- Y4Hf3Zr3O18 [Cm, monoclinic]: DFT-PBEsol unit-cell volume (56 atoms) 778.8 Å³